Simulation summary

Task: estimate the WC result for GdCo2Ge2 (I4/mmm, tetragonal) (+4.5% shear, axes [001] and [100]).
Answer: calculated Eg 0.0 eV

Task: estimate the PBEsol result for TaZrCN (Pmm2, orthorhombic) (at the lattice parameters of HfZrCN).
Answer: bulk resistivity at room temperature 27 μΩ-cm

Q: What does r2SCAN give for NaLiLu2F8 (Cmcm)?
A: The ΔE_hull is 9 meV/atom, the crystal binding energy relative to isolated atoms is 5.50 eV atom⁻¹ and the density is 6.08 g/cc.

Task: estimate the HSE06 result for Mg4Al7Ge (C2, monoclinic) (dopants far apart).
Answer: near-Fermi-level density of states (DOS, window half-width ≈ 0.4 eV) 0.372 states/eV per atom

Task: estimate the r2SCAN result for TiCoNi (P-3m1, trigonal).
Answer: local magnetic moment on Ti -0.25 Bohr magnetons and local magnetic moment on Co 1.24 Bohr magnetons

Q: What does r²SCAN+U give for CuMn2(PO4)3 (P-1, triclinic)?
A: The total magnetic moment per atom is 0.4 Bohr magnetons per atom.

Q: What does PBEsol give for MgCd2Zn2O5 (Cm)?
A: The E_form is -1.5 eV atom⁻¹.

Task: estimate the r²SCAN+rVV10 result for Y2In2SeS3 (P3m1).
Answer: bulk modulus B 46 GPa